Computed values

We ran r2SCAN+rVV10 on Rb$_{3}$PS$_{4}$ [Pnma, no. 62] and found that its unit-cell volume (32 atoms) is 930.2 Å³. When Si$_{5}$C$_{3}$Sn$_{2}$ [Imm2, no. 44] is calculated with r2SCAN meta-GGA, the unit-cell volume is 322.2 Å³ and the number of atoms in the cell is 20. When SiGe [Iba2, no. 45] is calculated with PET-OMat-S (machine-learned potential), the unit-cell volume is 319.2 Å³ and the number of formula units Z is 8. When BaIrPtO6 [P312] is calculated with HSE06 hybrid DFT, the unit-cell volume (9 atoms) is 136.7 Å³ and the volume per atom is 15.19 Å³. We ran r2SCAN meta-GGA on TlHgNO$_{3}$Cl$_{2}$ [P6$_{3}$/mmc, no. 194] and found that its unit-cell volume (Z = 2) is 320.4 Å³. We ran r2SCAN+rVV10 on SeO$_{2}$ [Pmc2$_{1}$, no. 26] and found that its unit-cell volume is 186.1 Å³, its number of formula units Z is 4 and its volume per atom is 15.51 Å³. We ran PET-MAD-S 1.6 (machine-learned potential) on Ta$_{7}$VC$_{4}$ [Pm, no. 6] and found that its unit-cell volume (Z = 1) is 160.8 Å³. We ran r2SCAN+D3(BJ) on XeC$_{2}$O$_{4}$F$_{2}$ [C2/m, no. 12] and found that its unit-cell volume is 291.4 Å³ and its number of formula units Z is 2.